{"compound": "CsIrO2", "space_group": "R-3m", "method": "r2SCAN+rVV10", "total spin moment [μB per formula unit]": 0.00}
{"compound": "Co2IrSn", "space_group": "P-3", "method": "r2SCAN", "remark": "the magnetic order is undecided", "total spin moment [μB per formula unit]": 3.95}
{"compound": "Cs2KRuH6", "space_group": "Fm-3m", "method": "r2SCAN", "remark": "another spin order may be lower", "total spin moment [μB per formula unit]": 1.0}
{"compound": "K6Ag6BrF23", "space_group": "Fmm2", "method": "r2SCAN", "total spin moment [μB per formula unit]": 0.00}
{"compound": "PdCu47Ge6", "space_group": "P1", "method": "r2SCAN", "total spin moment [μB per formula unit]": 0.00}
{"compound": "Cd4OS3", "space_group": "Pmn21", "method": "r2SCAN", "total spin moment [μB per formula unit]": 0.00}
{"compound": "La5Ti4OsO18", "space_group": "R3", "method": "r2SCAN+U", "total spin moment [μB per formula unit]": 0.00}
{"compound": "Fe4Co6AlGa", "space_group": "I4/mmm", "method": "PBE", "remark": "another spin order may be lower", "total spin moment [μB per formula unit]": 19.51}
{"compound": "Ni9In7Ga2", "space_group": "P-62m", "method": "r2SCAN", "total spin moment [μB per formula unit]": 0.00}
{"compound": "TaCoB2", "space_group": "Pnma", "method": "PBEsol", "total spin moment [μB per formula unit]": 0.00}
{"compound": "NaMn2O4", "space_group": "C2/m", "method": "PBE", "total spin moment [μB per formula unit]": 5.00}
{"compound": "LiAlSi3As4", "space_group": "Pmc21", "method": "r2SCAN+rVV10", "total spin moment [μB per formula unit]": 0.00}
{"compound": "BaAl2Ge2", "space_group": "P-3m1", "method": "r2SCAN", "total spin moment [μB per formula unit]": 0.00}
{"compound": "Mn6SnGe", "space_group": "P4/mmm", "method": "PBEsol", "remark": "not the ground state", "total spin moment [μB per formula unit]": 12.64}
{"compound": "TaCrGe", "space_group": "Pnma", "method": "r2SCAN", "total spin moment [μB per formula unit]": 0.00}
{"compound": "Y2ZnCo3", "space_group": "R-3m", "method": "r2SCAN", "remark": "doubtful: it relaxed to a cell whose proportions differ from the given one's by over 8%; another spin order may be lower", "total spin moment [μB per formula unit]": 3.80}
{"compound": "LiCrF4", "space_group": "I41md", "method": "r2SCAN+U", "remark": "the magnetic order is undecided", "total spin moment [μB per formula unit]": 3.0}
{"compound": "NH4V3O7", "space_group": "P-1", "method": "r2SCAN+U+rVV10", "total spin moment [μB per formula unit]": 2.00}
{"compound": "Li2TeO4", "space_group": "R-3c", "method": "r2SCAN", "total spin moment [μB per formula unit]": 0.00}
{"compound": "Ba2Ta8O11", "space_group": "I4/mmm", "method": "r2SCAN", "total spin moment [μB per formula unit]": 0.00}
{"compound": "Sr2CrVO6", "space_group": "Fm-3m", "method": "HSE06", "total spin moment [μB per formula unit]": 0.00}
{"compound": "CdCoC4N4Se4", "space_group": "I-4", "method": "r2SCAN", "remark": "another spin order may be lower", "total spin moment [μB per formula unit]": 3.00}
{"compound": "BiCrPaO5", "space_group": "C2/c", "method": "r2SCAN+U", "total spin moment [μB per formula unit]": 0.00}
{"compound": "Sr3FeSn2O9", "space_group": "P-3m1", "method": "LDA+U", "total spin moment [μB per formula unit]": 4.00}